Mg2Co2H (P4/mmm) / r²SCAN / density: 4.60 g/cm³ / energy above competing phases: 180 meV/atom / cohesive energy: 2.96 eV/atom / states at Fermi level: 0.18 per eV per atom
Na2Ru2O7 (C2/m) / r2SCAN shifted to the HSE06 gap / refractive index at 589 nm (at 27° from c): 2.19 / refractive index at 589 nm (along b): 2.25 / refractive index at 589 nm (at 16° from a): 3.46
C4H6ClLiO6 (P-1, #2) / r2SCAN+rVV10 / electron density of states mass: 7.5 m_e / effective density of conduction states at 300 K: 5.1e+20 per cm³ / distance to the next conduction band: 0.01 eV / hole mass: 33 m_e / hole density of states mass: 27 m_e / effective density of valence states at 300 K: 3.5e+21 per cm³
a-(TiO2)0.64(SiO2)0.36 / r2SCAN+rVV10 (remark: a learned potential made the glass) / harmonic heat capacity (100 K): 0.250 J/(g K) / harmonic heat capacity (150 K): 0.399 J/(g K) / harmonic heat capacity (200 K): 0.521 J/(g K) / harmonic heat capacity (250 K): 0.617 J/(g K) / harmonic heat capacity (300 K): 0.693 J/(g K) / harmonic heat capacity (400 K): 0.798 J/(g K)
PtTiO4 (platinum titanium oxide) (I41md, #109), p-type transport / HSE06 + SOC / Seebeck coefficient at 600 K (doping 1e+18 per cm³): 731 μV/K / Seebeck coefficient at 600 K (doping 1e+19 per cm³): 533 μV/K / Seebeck coefficient at 600 K (doping 1e+20 per cm³): 336 μV/K / Seebeck coefficient at 600 K (doping 1e+21 per cm³): 152 μV/K
ScZr2TlC2S2 (R3m, #160) / r²SCAN / magnetic moment: 0.00 μB per atom
thortveitite-type Tm2Si2O7 / r²SCAN / highest phonon frequency: 1166 cm-1 / highest longitudinal phonon frequency at gamma: 1166 cm-1 / mean phonon frequency: 450 cm-1 / Debye temperature of the mean phonon frequency: 863 K / widest phonon gap: 158 cm-1 / zero point energy: 83.7 meV/atom
Sr5Al6 intermetallic (P-6m2, #187) / r²SCAN / plasma frequency: 2.37 eV / rms Fermi velocity: 3.27 ×10⁵ m/s / resistivity times mean free path: 32.6 ×10⁻¹⁶ Ω m² / lowest plasma frequency: 2.31 eV / highest plasma frequency: 2.48 eV / resistivity times mean free path along best axis: 30.9 ×10⁻¹⁶ Ω m²
V2Rh3 intermetallic (Immm, #71) / r²SCAN / plasma frequency: 5.33 eV / rms Fermi velocity: 3.97 ×10⁵ m/s / resistivity times mean free path: 7.68 ×10⁻¹⁶ Ω m² / lowest plasma frequency: 3.62 eV / highest plasma frequency: 6.71 eV / resistivity times mean free path along best axis: 4.95 ×10⁻¹⁶ Ω m²
ZrV2Al5 intermetallic (I4/mmm, #139) / r²SCAN / quadrupole coupling size (V): 2.00 MHz / highest NQR line (V): 0.428 MHz
Na2HfTeO6(010) surface (P21/c, #14) / r²SCAN / surface energy: 1.54 J/m²
NiSb2 (101)/SnF4 (001) stack / r2SCAN+rVV10 / shortest distance across: 2.61 Å / interface dipole: -2.26 eV
MgZnS2 (magnesium zinc sulfide) (Pmc21, #26), CB electrons / HSE06 + SOC / highest power factor over relaxation time (300 K): 2.0 ×10¹⁰ W/(m K² s) / highest power factor over relaxation time (600 K): 5.5 ×10¹⁰ W/(m K² s) / highest power factor over relaxation time (900 K): 9.9 ×10¹⁰ W/(m K² s)
CdNiIO6 (P-31c, #163) / r²SCAN / energy above hull: 0.0 meV/atom / cohesive energy: 3.46 eV/atom / density: 6.12 g/cm³ / formation energy with spin-orbit coupling: -0.775 eV/atom
In3GaN4 (Cm) / r²SCAN / field gradient Vzz (Ga): -2.62 ×10²¹ V/m² / field gradient's asymmetry (Ga): 0.29 / quadrupole coupling size (Ga): 10.8 MHz / highest NQR line (Ga): 5.49 MHz
Ca3Pb5Br16 (calcium lead bromide) (Cm, #8) / r2SCAN+rVV10 / energy above hull: 34 meV/atom / cohesive energy: 3.40 eV/atom / density: 4.73 g/cm³ / formation energy with spin-orbit coupling: -1.427 eV/atom